Mg4La4Li3CdIn4 in P-43m
functional: r2SCAN
Poisson's ratio (Hill average): 0.269
longitudinal speed of sound in a polycrystal: 3.889 km/s
transverse speed of sound in a polycrystal: 2.185 km/s
elastic Debye temperature: 245.7 K

Au7Zr in Fm-3m, #225
functional: PBEsol
Poisson's ratio (Hill average): 0.419
longitudinal speed of sound in a polycrystal: 3.418 km/s
transverse speed of sound in a polycrystal: 1.273 km/s
elastic Debye temperature: 165.4 K

Rb3CrH6 in Fm-3m
functional: PBEsol
Poisson's ratio (Hill average): 0.252
longitudinal speed of sound in a polycrystal: 3.615 km/s
transverse speed of sound in a polycrystal: 2.081 km/s
elastic Debye temperature: 269.5 K

body-centered cubic Mo
functional: WC
Poisson's ratio (Hill average): 0.305
longitudinal speed of sound in a polycrystal: 6.621 km/s
transverse speed of sound in a polycrystal: 3.510 km/s
elastic Debye temperature: 468.5 K
observed: Poisson's ratio = 0.307, longitudinal speed of sound = 6250 m/s (bcc), transverse speed of sound = 3505 m/s (293 K), Debye temperature = 380 K (bcc, 298 K)

fluorite CdF2
functional: PET-OMAD-S (machine-learned potential)
Poisson's ratio (Hill average): 0.377
longitudinal speed of sound in a polycrystal: 4.748 km/s
transverse speed of sound in a polycrystal: 2.111 km/s
elastic Debye temperature: 301.2 K
observed: Poisson's ratio = 0.36 (fluorite, 295 K, Hill average of single-crystal constants, ultrasonic pulse), longitudinal speed of sound = 4.838 km/s (fluorite, 295 K, Hill average of single-crystal constants, ultrasonic pulse), transverse speed of sound = 2.274 km/s (fluorite, 295 K, Hill average of single-crystal constants, ultrasonic pulse), Debye temperature = 337 K (fluorite, from elastic constants)

Ti4C3N in Pm-3m
functional: BEEF-vdW
Poisson's ratio (Hill average): 0.197
longitudinal speed of sound in a polycrystal: 10.18 km/s
transverse speed of sound in a polycrystal: 6.251 km/s
elastic Debye temperature: 952.4 K